CsK4I5 (space group Immm, #71)
functional: r2SCAN+rVV10
square root of the per-axis mean-square displacement (MSD) of Cs at 298 K: 0.186 Å
square root of the per-axis mean-square displacement (MSD) of K at 298 K: 0.191 Å
square root of the per-axis mean-square displacement (MSD) of I at 298 K: 0.188 Å

Ca5Ga2N4 (space group Cmce, #64)
functional: r2SCAN
square root of the per-axis mean-square displacement (MSD) of Ca at 298 K: 0.089 Å
square root of the per-axis mean-square displacement (MSD) of Ga at 298 K: 0.086 Å
square root of the per-axis mean-square displacement (MSD) of N at 298 K: 0.082 Å

pyrochlore samarium zirconate
functional: r2SCAN
square root of the per-axis mean-square displacement (MSD) of Sm at 298 K: 0.090 Å
square root of the per-axis mean-square displacement (MSD) of Zr at 298 K: 0.061 Å
square root of the per-axis mean-square displacement (MSD) of O at 298 K: 0.082 Å

strontium dialuminate (SrAl4O7) (space group Pmn21, #31)
functional: r2SCAN
square root of the per-axis mean-square displacement (MSD) of Sr at 298 K: 0.131 Å
square root of the per-axis mean-square displacement (MSD) of Al at 298 K: 0.078 Å
square root of the per-axis mean-square displacement (MSD) of O at 298 K: 0.100 Å

Ca2MnTiO6 (space group P21/c)
functional: r2SCAN+U
square root of the per-axis mean-square displacement (MSD) of Ca at 298 K: 0.079 Å
square root of the per-axis mean-square displacement (MSD) of Mn at 298 K: 0.051 Å
square root of the per-axis mean-square displacement (MSD) of Ti at 298 K: 0.059 Å
square root of the per-axis mean-square displacement (MSD) of O at 298 K: 0.075 Å

CsErSiS4 (space group P212121, #19)
functional: r2SCAN+rVV10
square root of the per-axis mean-square displacement (MSD) of Cs at 298 K: 0.163 Å
square root of the per-axis mean-square displacement (MSD) of Er at 298 K: 0.102 Å
square root of the per-axis mean-square displacement (MSD) of Si at 298 K: 0.100 Å
square root of the per-axis mean-square displacement (MSD) of S at 298 K: 0.111 Å

NiCrF6 (space group R-3, #148)
functional: r2SCAN+U
square root of the per-axis mean-square displacement (MSD) of Ni at 298 K: 0.080 Å
square root of the per-axis mean-square displacement (MSD) of Cr at 298 K: 0.073 Å
square root of the per-axis mean-square displacement (MSD) of F at 298 K: 0.105 Å

Ta3W (space group Immm, #71)
functional: r2SCAN
square root of the per-axis mean-square displacement (MSD) of Ta at 298 K: 0.058 Å
square root of the per-axis mean-square displacement (MSD) of W at 298 K: 0.055 Å

SrMgV(PO4)2 (space group P-1, #2)
functional: r2SCAN+U
square root of the per-axis mean-square displacement (MSD) of Sr at 298 K: 0.090 Å
square root of the per-axis mean-square displacement (MSD) of Mg at 298 K: 0.093 Å
square root of the per-axis mean-square displacement (MSD) of V at 298 K: 0.074 Å
square root of the per-axis mean-square displacement (MSD) of P at 298 K: 0.072 Å
square root of the per-axis mean-square displacement (MSD) of O at 298 K: 0.093 Å

CaMg2Rh (space group Pnma)
functional: r2SCAN
square root of the per-axis mean-square displacement (MSD) of Ca at 298 K: 0.109 Å
square root of the per-axis mean-square displacement (MSD) of Mg at 298 K: 0.106 Å
square root of the per-axis mean-square displacement (MSD) of Rh at 298 K: 0.102 Å

SrGa2SnO6 (space group R-3, #148)
functional: r2SCAN
square root of the per-axis mean-square displacement (MSD) of Sr at 298 K: 0.092 Å
square root of the per-axis mean-square displacement (MSD) of Ga at 298 K: 0.069 Å
square root of the per-axis mean-square displacement (MSD) of Sn at 298 K: 0.065 Å
square root of the per-axis mean-square displacement (MSD) of O at 298 K: 0.076 Å

HgZnTe2 (space group Pna21, #33)
functional: r2SCAN+rVV10
square root of the per-axis mean-square displacement (MSD) of Hg at 298 K: 0.176 Å
square root of the per-axis mean-square displacement (MSD) of Zn at 298 K: 0.140 Å
square root of the per-axis mean-square displacement (MSD) of Te at 298 K: 0.127 Å

BaRuCl6 (space group C2/c)
functional: r2SCAN+rVV10
square root of the per-axis mean-square displacement (MSD) of Ba at 298 K: 0.134 Å
square root of the per-axis mean-square displacement (MSD) of Ru at 298 K: 0.126 Å
square root of the per-axis mean-square displacement (MSD) of Cl at 298 K: 0.155 Å

Zr6Pd7Al16 (space group Fm-3m, #225)
functional: r2SCAN
square root of the per-axis mean-square displacement (MSD) of Zr at 298 K: 0.075 Å
square root of the per-axis mean-square displacement (MSD) of Pd at 298 K: 0.072 Å
square root of the per-axis mean-square displacement (MSD) of Al at 298 K: 0.074 Å

Ca2MgN2 (space group P21/c, #14)
functional: r2SCAN
square root of the per-axis mean-square displacement (MSD) of Ca at 298 K: 0.086 Å
square root of the per-axis mean-square displacement (MSD) of Mg at 298 K: 0.083 Å
square root of the per-axis mean-square displacement (MSD) of N at 298 K: 0.085 Å

FeTi2O2(PO4)2 (space group P21/c)
functional: r2SCAN+U
square root of the per-axis mean-square displacement (MSD) of Fe at 298 K: 0.081 Å
square root of the per-axis mean-square displacement (MSD) of Ti at 298 K: 0.072 Å
square root of the per-axis mean-square displacement (MSD) of P at 298 K: 0.069 Å
square root of the per-axis mean-square displacement (MSD) of O at 298 K: 0.095 Å

Sc3GaO6 (space group Cmc21, #36)
functional: r2SCAN
square root of the per-axis mean-square displacement (MSD) of Sc at 298 K: 0.066 Å
square root of the per-axis mean-square displacement (MSD) of Ga at 298 K: 0.067 Å
square root of the per-axis mean-square displacement (MSD) of O at 298 K: 0.074 Å

MgHgZn2S4 (space group I-42m, #121)
functional: r2SCAN
square root of the per-axis mean-square displacement (MSD) of Mg at 298 K: 0.109 Å
square root of the per-axis mean-square displacement (MSD) of Hg at 298 K: 0.139 Å
square root of the per-axis mean-square displacement (MSD) of Zn at 298 K: 0.112 Å
square root of the per-axis mean-square displacement (MSD) of S at 298 K: 0.101 Å

V5Sb4 (space group I4/m)
functional: r2SCAN
square root of the per-axis mean-square displacement (MSD) of V at 298 K: 0.079 Å
square root of the per-axis mean-square displacement (MSD) of Sb at 298 K: 0.079 Å

TlBi3F10 (space group Fm-3m)
functional: r2SCAN
square root of the per-axis mean-square displacement (MSD) of Tl at 298 K: 0.166 Å
square root of the per-axis mean-square displacement (MSD) of Bi at 298 K: 0.085 Å
square root of the per-axis mean-square displacement (MSD) of F at 298 K: 0.130 Å

potassium peroxide (K2O2) (space group Cmce, #64)
functional: r2SCAN
square root of the per-axis mean-square displacement (MSD) of K at 298 K: 0.125 Å
square root of the per-axis mean-square displacement (MSD) of O at 298 K: 0.121 Å

sodium orthoniobate (Na3NbO4) (space group C2/m, #12)
functional: r2SCAN
square root of the per-axis mean-square displacement (MSD) of Na at 298 K: 0.116 Å
square root of the per-axis mean-square displacement (MSD) of Nb at 298 K: 0.069 Å
square root of the per-axis mean-square displacement (MSD) of O at 298 K: 0.083 Å

InAl2P3 (space group Cc, #9)
functional: r2SCAN
square root of the per-axis mean-square displacement (MSD) of In at 298 K: 0.093 Å
square root of the per-axis mean-square displacement (MSD) of Al at 298 K: 0.087 Å
square root of the per-axis mean-square displacement (MSD) of P at 298 K: 0.084 Å

La3(BO3)S3 (space group P-1, #2)
functional: r2SCAN
square root of the per-axis mean-square displacement (MSD) of La at 298 K: 0.081 Å
square root of the per-axis mean-square displacement (MSD) of B at 298 K: 0.084 Å
square root of the per-axis mean-square displacement (MSD) of O at 298 K: 0.101 Å
square root of the per-axis mean-square displacement (MSD) of S at 298 K: 0.090 Å